Formula, Space group, Method, Refractive index in the long-wavelength limit, Optical permittivity ε_opt, Refractive index n (λ = 589 nm), Optical birefringence (λ → ∞), Refractive-index anisotropy at 589 nm, Direct absorption onset at α = 1 μm⁻¹ [eV]
UO2Br2, Pnma, r2SCAN shifted to the HSE06 gap, 2.14, 4.56, 2.36, 0.332, 0.581, 2.69